{"formula": "ZrRh3B", "sg": "Pm-3m", "xc": "r2SCAN meta-GGA", "unit-cell volume [Å³]": 69.50, "number of formula units Z": 1}